Computed values

| Formula | Symmetry | Case | Functional | Remark | Result |
|---|---|---|---|---|---|
| C₂InMn₄Zn | P6̄m2, #187 | - | r2SCAN + spin-orbit coupling | - | anisotropy constant K 0.88 MJ/m³; E_MAE 0.13 meV per magnetic atom |
| CaClHO | P6₃mc, #186 | vacancy on the O sublattice, under the most favorable growth conditions for the defect | r2SCAN with HSE06 band edges | further charges may be stable | defect formation energy at the valence band maximum (q = +2) -3.06 eV; defect formation energy at the valence band maximum (q = 0) 1.87 eV; defect formation energy at the valence band maximum (q = -1) 8.84 eV; defect formation energy at the valence band maximum (q = -2) 16.34 eV |